Computed values

Task: estimate the r2SCAN+U result for Mn5Nb(PO4)6 (P1).
Answer: hole mass 21° off the (010) normal 2.9 m0, hole eff. mass (19° from [101]) 3.5 m0 and hole eff. mass (16° from [11−1]) 4.1 m0

Q: What does r2SCAN+rVV10 give for monoclinic CrGeTe6 (C2/m, No. 12)?
A: The avg. Bader charge (Cr) is 0.96 e, the avg. Bader charge (Ge) is 0.24 e and the avg. Bader charge (Te) is -0.20 e.

Task: estimate the r2SCAN+U result for tetragonal CoF6LiTl (P4_2nm, No. 102).
Answer: volume per atom 12.5 Å³/atom

Q: What does r²SCAN give for monoclinic LiO8Os2Rb (C2/m, No. 12)?
A: The magnetic moment per atom is 0.00 Bohr magnetons per atom.

Q: What does a dielectric-dependent hybrid+SOC give for β-(AlxGa1−x)2O3 (x = 0.75)/β-(AlxGa1−x)2O3 (x = 0.25) on a (010) β-Al0.25Ga1.75O3 substrate (remark: this method failed a lab check: barrier for holes)?
A: The hole barrier from β-Al1.5Ga0.5O3 into β-Al0.5Ga1.5O3 is -0.199 eV.

Task: estimate the r²SCAN result for hexagonal Pd3Pt2Sr (P6/mmm, No. 191).
Answer: Fermi-level density of states 0.81 per eV per atom

Q: What does r²SCAN give for tetragonal Ba2GePd3Sn4 (P-4m2, No. 115)?
A: The shortest Pd–Sn bond length is 2.70 angstrom, the shortest Sn–Ge bond length is 2.79 angstrom and the shortest Ba–Sn bond length is 3.60 angstrom.

Task: estimate the r2SCAN+rVV10 result for the monolayer GaS/Ta(110) interface (remark: the sheet didn't stay whole).
Answer: rigid work of separation 6.17 J m⁻², monolayer–substrate separation 1.78 angstrom, work function Φ of the contact 4.98 eV and vacuum level (VL) shift due to the added sheet 0.207 eV